According to r2SCAN + SOC, antifluorite potassium hexachloroplatinate (Fm$\bar{3}$m, cubic) has a r2SCAN+SOC band gap of 1.84 eV.
At the r²SCAN level, tetragonal BaPd$_{4}$Bi$_{2}$ (I4/mcm, tetragonal) shows an average volume per atom of 22 Å³ per atom.
According to r²SCAN, the (1 0 0) orthorhombic ordered Mg$_{0.5}$Zn$_{0.5}$Se surface (Pmn2$_{1}$, orthorhombic) (4.1 Å thick layer) has a conduction band minimum below the vacuum level of 3.1 eV.
At the r2SCAN+rVV10 level, MnP-type nickel germanide (uniaxial [001] strain of -1%) shows a computed bandgap energy of 0.0 eV.
At the r²SCAN level, rhombohedral Pt$_{3}$Cu$_{4}$ (R3m, rhombohedral) shows a DOS within ~0.2 eV of E$_{F}$ of 0.451 states/eV per atom.
According to r²SCAN, BaCoGa6 (P4/mmm) (remark: metallic, and in good metals electrons carry most of the heat) has a K/μ of 1.85, a speed of longitudinal sound waves of 4.19 km s⁻¹, a speed of sound (transverse waves) of 2.35 km s⁻¹, a v$_{m}$ of 2.62 km s⁻¹, a θ$_{D}$ of 290 K and a lower limit of lattice thermal conductivity of 0.69 W m⁻¹ K⁻¹.
According to r2SCAN+rVV10, CaMo6Te6 (P-6) has a visible light transmittance of a 10 nm film of 28 %, a hyperbolic bandwidth of 0.28 eV and a mean imaginary part of the interband dielectric function from 800 to 2500 nm of 3.9.
According to r2SCAN+rVV10, monoclinic C$_{3}$H$_{9}$ClN$_{2}$O$_{2}$ (P2$_{1}$, monoclinic) has an average Bader charge of C of 0.80 e, an average Bader charge of H of 0.36 e, an average Bader charge of O of -1.22 e, an average Bader charge of N of -1.23 e and an average Bader charge of Cl of -0.76 e.
According to LDA, trigonal WTaS$_{3}$Se (P3m1, trigonal) has an average volume per atom of 18 Å³ per atom.
At the r²SCAN level, tetragonal NbPt$_{5}$Zn (P4/mmm, tetragonal) shows an average Bader charge of Nb of 1.78 e, an average Bader charge of Pt of -0.47 e and an average Bader charge of Zn of 0.58 e.
According to r2SCAN+rVV10, Im-3m Mo(110) on P-1 CaGe2O5(010) (remark: this method failed a lab check: work of separation) has an interface separation energy of 2.22 J m-2.
According to MS-B86bl, orthorhombic Hf$_{4}$Zr$_{2}$AlAs$_{2}$ (Amm2, orthorhombic) has an E$_{form}$ of -0.7 eV/atom.
At the r²SCAN level, orthorhombic Hf$_{2}$BN (Cmcm, orthorhombic) shows a shear elastic modulus of 148 GPa and an elastic modulus of 365 GPa.
According to r²SCAN, an a-Pr$_{0.6}$Mg$_{0.4}$O$_{1.3}$ gate dielectric on GaN (remark: a learned potential made the glass) has a mass density of the insulator of 5.378 g cm⁻³ and an electronic dielectric constant of the gate insulator of 3.788.
According to r²SCAN, tetragonal Y$_{5}$Ru$_{4}$Sn (P4/mmm, tetragonal) has an interband ε$_{2}$ at 3 eV of 13 and an interband ε$_{2}$ at 5 eV of 8.0.
At the r²SCAN level, rhombohedral K$_{2}$Pd$_{3}$Tl (R$\bar{3}$m, rhombohedral) shows a DOS at the Fermi level (SOC included) of 0.28 per eV per atom.